DFT results

At the HSE06 fit to orders, Monte Carlo level, Fe2OF4 (space group P21/c) (transition: Néel) shows a T_N (HSE06, fit to magnetic configurations) of 244 K.